Simulation summary

stannite SnCdCu2Te4 | DFT (LDA) | unit cell volume (Z = 2): 452.7 Å³
BeCd2HgTe4 (P-4m2) | r2SCAN+rVV10 | conventional cell volume: 250.5 Å³ | number of atoms in the cell: 8 | volume per atom: 31.31 Å³
N2S3O (P212121) | r2SCAN+rVV10 | unit cell volume: 451.9 Å³ | number of formula units Z: 4
MnZn3 (Pm-3m) | PET-OMat-S (machine-learned potential) (remark: not the ground state) | unit cell volume (Z = 1): 51.74 Å³ | volume per atom: 12.94 Å³
bixbyite indium oxide | DFT (r2SCAN) | cell volume V (80 atoms): 1054 Å³
CuPO4 (C2/c) | r2SCAN+rVV10 | volume of the unit cell (Z = 4): 287.3 Å³
CsCl-type RbBr (Pm-3m) | DFT (LDA) | unit cell volume (2 atoms): 62.51 Å³ | volume per atom: 31.25 Å³
Ir4Ga4AlB (C2/m) | DFT (r2SCAN) | unit cell volume: 290.8 Å³ | number of formula units Z: 2
Fe2SrO6 (P-31m) | DFT (r2SCAN) | cell volume (9 atoms): 110.4 Å³
Al5Ni3Be4O16 (P1) | hybrid DFT (HSE06) | cell volume V: 231.6 Å³ | number of formula units Z: 1
SnMg4GeO8 (P3m1) | r2SCAN+D3(BJ)-ATM | cell volume V: 159.7 Å³ | number of formula units Z: 1
Co2KP2 (I4/mmm) | SevenNet-0 (machine-learned potential) | unit cell volume: 184.6 Å³ | number of atoms in the cell: 10
CsCl-type ruthenium aluminide | PET-MAD-S 1.6 (machine-learned potential) | conventional cell volume: 26.48 Å³ | number of atoms in the cell: 2
Zr3Hf6N (P63/mcm) | DFT (r2SCAN) | volume of the unit cell (Z = 2): 415.6 Å³
Pt3PdZr4 (Pm) | DFT (r2SCAN) | unit cell volume (8 atoms): 152.7 Å³
Zn2Mg2STe3 (Pm) | DFT (PBEsol) | unit cell volume (8 atoms): 223.5 Å³
kieserite (MgSO4·H2O) | DFT (PBE) | volume of the unit cell: 374.0 Å³ | number of formula units Z: 4
Zn2HgS2Te (Cm) | WC | conventional cell volume (12 atoms): 281.4 Å³ | volume per atom: 23.45 Å³
SrCaMgPBi (Cmc21) | DFT (r2SCAN) | conventional cell volume (Z = 4): 587.9 Å³ | volume per atom: 29.40 Å³
Ag4Au4Pt (I4/mmm) | r2SCAN+D3(BJ)-ATM | cell volume: 304.8 Å³ | number of formula units Z: 2
Janus SnSSe (P3m1) | PET-OMAD-S+D3(BJ) (machine-learned potential) | unit cell volume (Z = 1): 66.89 Å³
Sn2S3Te (P-3m1) | HSE06+D3(BJ) | unit-cell volume (12 atoms): 288.4 Å³ | volume per atom: 24.03 Å³
Zn2CdCu2Ca (Cmmm) | DFT (r2SCAN) | unit cell volume (12 atoms): 208.7 Å³
Pd5Ni (P-62m) | SevenNet-l3i5 (machine-learned potential) | unit cell volume: 88.63 Å³ | number of formula units Z: 1
SnLaMg (Fmmm) | vdW-DF-C09 | cell volume: 674.9 Å³ | number of formula units Z: 8
CuZnO2 (P3m1) | DFT (LDA) | volume of the unit cell: 44.05 Å³ | number of formula units Z: 1 | volume per atom: 11.01 Å³
Mg4Cu6BiSbO12 (P-31m) | r2SCAN+rVV10 | cell volume: 288.7 Å³ | number of formula units Z: 1 | volume per atom: 12.03 Å³
ordered In0.5Ga0.5Se (P-3m1) | PBE+D3(BJ) | volume of the unit cell: 215.4 Å³ | number of atoms in the cell: 8 | volume per atom: 26.93 Å³
InRu4Nb3 (R-3m) | DFT (PBEsol) | unit cell volume (hexagonal axes, Z = 3): 374.2 Å³ | volume per atom: 15.59 Å³
Pb6Ge3Si5 (R3m) | PET-OMAD-S (machine-learned potential) | volume of the unit cell (hexagonal axes): 1201 Å³ | number of formula units Z: 3
Zn2La (Imma) | PET-OMAD-S (machine-learned potential) (remark: doubtful: it relaxed to a cell whose proportions differ from the given one's by over 8%) | conventional cell volume: 242.2 Å³ | number of formula units Z: 4 | volume per atom: 20.18 Å³
BaPa2Se5 (I4/mcm) | r2SCAN+rVV10 | volume of the unit cell (Z = 4): 858.2 Å³